Compound, Symmetry, Case, Functional, Remark, Result
RuNi2Cu3, Pm, "+2% biaxial strain in the (010) plane, other dimensions held", HSE06 hybrid DFT, -, theoretical E_g 0.00 eV
Ti2CuZn5, I4/mmm, -, r2SCAN meta-GGA, -, ρ × λ (worst axis) 13.3 ×10⁻¹⁶ Ω m²; current spin polarisation P -22 %
aluminum diboride (AlB2), P6/mmm, "+2.4% uniaxial strain along [11-20], other dimensions held", HSE06 hybrid DFT, -, lowest zone-center optical phonon frequency (negative if imaginary) 269.7 cm⁻¹
RuCuAl, Cmcm, -, r2SCAN meta-GGA, -, theoretical E_g 0.00 eV
Ga2Al3N3P2, R3m, -, MS-B86bl, -, theoretical E_g 0.00 eV
BaCuTaS4, P2_1/m, "(111) surface, terminated by CuS over S and S", r2SCAN+rVV10, -, direction-averaged surface stress (tensile positive) 0.3 N/m
Lu2Si2O7, C2/m, (20-1) surface, r2SCAN meta-GGA, -, specific surface energy 1.30 J/m^2
La4Ti3O12, R-3, at 600 K, r2SCAN meta-GGA, -, lattice thermal conductivity 1.9 W/(m·K); lattice thermal conductivity without isotope scattering 1.9 W/(m·K); lattice thermal conductivity of a polycrystal with 100 nm grains 1.8 W/(m·K); lattice thermal diffusivity α_L 0.59 mm²/s; isochoric heat capacity per unit volume 3.15 MJ/(m³ K); anharmonic phonon line width in % of frequency (heat-capacity-weighted average) 7.6
CuAl3As2Se2, P-4m2, face: (1 1 4), "r2SCAN+rVV10, with faces that a learned potential relaxed and DFT didn't", -, formation energy of a 5 nm nanoparticle from MLIP-relaxed slabs (no DFT relaxation) -0.527 eV per atom
BaMoWO6, P312, -, SevenNet-l3i5 (machine-learned potential), -, average volume per atom 16.2 Å3/atom
Ti2Ni2Zn, Immm, -, r2SCAN meta-GGA, -, average volume per atom 13.7 Å3/atom
K2O(111)/ε-GaSe(0001), -, -, r2SCAN+rVV10, -, work of separation W_sep 0.271 J/m^2; minimum interfacial distance 3.30 Å; interface dipole -1.95 eV
Sr3MgPtO6, R-3c, "(01-12) surface, terminated by O over Sr, from the bulk band edges", HSE06 hybrid DFT, -, surface IP 5.51 eV
Nb4N5, I4/m, "+1.6% biaxial strain in the (001) plane, other dimensions held", LAK, -, average DOS within approximately ±0.2 eV of the Fermi level 0.234 states/eV per atom
ZrVGe, I4/mmm, -, r2SCAN meta-GGA, -, largest site-resolved magnetic moment 1.31 μB; magnetization 0.00 T; magnitude of the spin polarisation P at the Fermi energy 0.00 %; energy change from FM to the most stable non-FM ordering -50 meV per magnetic atom
Sc4Pt3Ga, R-3m, "Si_Ga center, 1 in 4", HSE06 hybrid DFT, -, ΔE_sub 0.21 eV
HfAl2Ge, I4/mmm, -, r2SCAN+rVV10, -, modulus of elasticity in shear 75 GPa; E-modulus 187 GPa
Sr3Ca2Sb3, P6_3/mcm, -, r2SCAN+rVV10, -, E_f -1.20 eV per atom
amorphous Al2O3–Mo3Co interface, -, -, r2SCAN meta-GGA, a learned potential made the glass; this method failed a lab check: effective work function on HfO₂, effective workfunction Φ_eff 4.083 eV
Sc3CrO6, R-3, -, revPBE, -, average volume per atom 11.8 Å3/atom
ZrRu4Si2, Pnma, 99Ru Mössbauer spectrum, r2SCAN meta-GGA, -, mean IS (vs. metallic Ru) -0.28 mm/s
K2PO2N, Cmcm, -, r2SCAN shifted to the HSE06 gap, -, static refractive index n(0) 1.63; high-frequency dielectric constant 2.66; real refractive index (589 nm) 1.65; Δn (long-wavelength limit) 0.063; birefringence Δn at 589 nm 0.069; Abbe number 55
AgAlP2Se6, C2, -, r2SCAN with spin–orbit coupling, -, intrinsic Seebeck coefficient at 900 K with DOS scattering -752 μV K⁻¹
VW2Mo, P4/mmm, -, r2SCAN meta-GGA, -, density of states at the Fermi level with spin-orbit coupling 0.38 per eV per atom
CdIn4As4S, R3m, "In vacancy, site 3a at 0 0 0.4, in the growth that favours it most", r2SCAN+rVV10 with HSE06 band edges, further charges may be stable, formation energy with the Fermi level at midgap 2.45 eV
CdZnGe2As4, I-4, at 600 K, r2SCAN meta-GGA, -, lattice thermal conductivity 4.6 W/(m·K); lattice thermal conductivity without isotope scattering 4.7 W/(m·K); lattice thermal conductivity of a polycrystal with 100 nm grains 2.5 W/(m·K); lattice thermal diffusivity α_L 2.7 mm²/s; isochoric heat capacity per unit volume 1.71 MJ/(m³ K); anharmonic phonon line width in % of frequency (heat-capacity-weighted average) 2.4
Mo4Cr, I4/m, "(110) surface, 4.9 Å film", r2SCAN meta-GGA, -, theoretical E_g 0.00 eV
PtGe, P213, -, r2SCAN meta-GGA, -, lowest zone-center optical phonon frequency (negative if imaginary) 34.92 cm⁻¹
Hf3Rh4, R-3, -, r2SCAN meta-GGA, -, Re ε_r at 633 nm wavelength 2.1; imaginary permittivity ε″ at 633 nm 20
Ba3SrBiO6, R-3, -, r2SCAN meta-GGA, -, static dielectric constant 25.5
Pnma PtSi(100) on P42/nmc ZrO2(001), -, -, r2SCAN+rVV10 with HSE06 band edges, this method failed a lab check: a barrier's change between two metals on one substrate, Schottky barrier to the conduction band 1.16 eV; Schottky barrier to the valence band 4.53 eV
LiBa2UTe5, Cmc21, -, r2SCAN+rVV10, -, cohesive energy 4.16 eV per atom; calculated density 6.05 g/cc; spin-orbit-corrected formation energy per atom -1.434 eV per atom